Simulation summary

r2SCAN gives Nd2As4O9 (space group P-1) a mean electron effective mass of 2.10 m_e. r2SCAN predicts that rhombohedral NOTi3 (space group R-3) has a bulk modulus of 225 GPa. r2SCAN gives HfTiCSb (space group P-6m2) a unscreened plasma energy of free electrons of 4.75 eV, a least unscreened plasma energy over polarisations of 3.58 eV, a lowest plasmon of 19.17 eV, a plasmonic quality −ε1/ε2 at 633 nm of 0.17, a sunlight absorbed by an opaque piece of 43 % and a daylight through a 10 nm film of 30 %. r2SCAN+rVV10 with HSE06 band edges predicts that Co_V in αII-O5PV has an emission width at 300 K (hole capture at charge -2) of 0.59 eV. r2SCAN+U predicts that monoclinic CrHgNpO6 (space group C2/c) has a mean Bader basin volume (Hg) of 19.8 Å³, a mean Bader basin volume (Cr) of 6.9 Å³, a mean Bader basin volume (Np) of 14.6 Å³ and a mean Bader basin volume (O) of 13.8 Å³. r2SCAN+rVV10 gives monoclinic Hg2PbRb2Se4 (space group C2/m) an energy above hull of 16 meV/atom, a cohesive energy of 2.66 eV/atom, a density of 6.59 g/cm³ and a formation energy with spin-orbit coupling of -0.749 eV/atom. r2SCAN predicts that orthorhombic AlSi5Zr3 (space group Cmcm) has a volume of 17 Å³/atom. r2SCAN+U predicts that tetragonal MnNiO6Te (space group P42nm) (300 K) has a lattice thermal conductivity within one 100 nm grain (a) of 13 W/(m K), a lattice thermal conductivity within one 100 nm grain (b) of 13 W/(m K) and a lattice thermal conductivity within one 100 nm grain (c) of 14 W/(m K). r2SCAN predicts that monoclinic IrPt3Sn4 (space group P2/m) has an electrons per atom (filled shells, Ir 5d) of 8.2, a band centre from the Fermi level (filled shells, Ir 5d) of -2.75 eV, an electrons per atom (filled shells, Pt 5d) of 9.0, a band centre from the Fermi level (filled shells, Pt 5d) of -3.78 eV, an electrons per atom (filled shells, Sn 5s) of 1.5 and a band centre from the Fermi level (filled shells, Sn 5s) of -7.78 eV. HSE06 predicts that the (111) facet of HP2-S2Si (space group P21/c) (outermost layer S, subsurface Si and 4 S, from the bulk band edges) has a surface ionization energy of 7.4 eV. r2SCAN predicts that cubic Hf3Ni (space group Pm-3n) has a calculated band gap of 0.0 eV. r2SCAN gives hexagonal BaSn6Sr2 (space group P6/mmm) an interband ε2 (0.5 eV) of 31, an interband ε2 (0.75 eV) of 53, an interband ε2 (1 eV) of 24, an interband ε2 (1.25 eV) of 16, an interband ε2 (1.5 eV) of 18 and an interband ε2 (2 eV) of 18. r2SCAN predicts that orthorhombic In3N2Y7 (space group Cmmm) has a mean ε2 of the transitions between bands from 800 to 2500 nm of 17.3, a mean absorption of a small sphere in water from 700 to 1350 nm of 4.1 μm² per μm³ and a mean absorption of a small sphere in water from 400 to 700 nm of 16.5 μm² per μm³. r2SCAN+U gives Co2FeO4 (space group Imma) a rms displacement along one axis at 298 K (Co) of 0.062 Å, a rms displacement along one axis at 298 K (Fe) of 0.066 Å and a rms displacement along one axis at 298 K (O) of 0.068 Å. r2SCAN with spin–orbit coupling predicts that trigonal Fe4HfTi (space group P-3m1) has a spin magnetisation of 0.99 T. r2SCAN predicts that tetragonal FeRhV4 (space group P4/mmm) has a states at the Fermi level of 0.76 per eV per atom. r2SCAN+rVV10 predicts that triclinic O2Te (space group P-1) has an energy above hull of 31 meV/atom, a cohesive energy of 3.82 eV/atom, a density of 5.87 g/cm³ and a formation energy with spin-orbit coupling of -1.071 eV/atom. As measured, O2Te (P41212) has a cohesive energy of 3.57 eV per atom (heats of formation) and a formation enthalpy of -77.69 kcal/mol (298 K). As measured, O2Te (α (paratellurite), P41212) has a density of 6 g/cm³ (single crystal). PBEsol+DMFT gives trigonal C3Hf5NbTa (space group P3m1) a largest lasting moment of a d shell in the paramagnet of 0.172 μB, a largest instantaneous moment of a d shell of 1.778 μB and a mass enhancement of the quasiparticles of 1.035. PBEsol predicts that Fe5CoRh2 (space group I4/mmm) (-1.5% biaxial strain in the (001) plane) has a strain normal to the (001) plane of 1.765 %. r2SCAN+rVV10 predicts that a rock-salt ThSe(100)/rhombohedral Cs2O(0001) stack (remark: this method failed a lab check: work of separation) has a work of separation of 0.322 J/m². r2SCAN+U predicts that triclinic Ca3Co6Fe2O24Sr5 (space group P1) has a mean Bader charge (Sr) of 1.63 e, a mean Bader charge (Ca) of 1.63 e, a mean Bader charge (Co) of 1.75 e, a mean Bader charge (Fe) of 1.96 e and a mean Bader charge (O) of -1.14 e. HSE06 gives double perovskite LaMgNaO6W (space group C2/m) a calculated least direct gap of 4.70 eV, a calculated band gap with spin-orbit coupling of 4.59 eV and a calculated least direct gap with spin-orbit coupling of 4.64 eV. r2SCAN+rVV10 gives the (101) facet of orthorhombic Bi2S2Se (space group Immm) (outermost layer half a plane of Se, subsurface S) a surface energy of 0.5 J/m2. r2SCAN gives orthorhombic B4MoTb (space group Pbam) a volume of 11 Å³/atom.